## TaNbCo4Al6 (I4/mmm, tetragonal)
PET-OMat-S (machine-learned potential) results
elastic stiffness coefficient c44: 127.2 GPa
Poisson's ratio νH in the Hill approximation: 0.256
vL (polycrystal): 6.459 km/s
aggregate shear-wave velocity VS: 3.701 km/s
elastic Debye temperature θD: 516.7 K

## Hf4MoIr3 (I4/mmm, tetragonal)
PET-OMat-S (machine-learned potential) results
elastic stiffness coefficient c44: 75.51 GPa
Poisson's ratio νH in the Hill approximation: 0.337
vL (polycrystal): 4.244 km/s
aggregate shear-wave velocity VS: 2.104 km/s
elastic Debye temperature θD: 270.3 K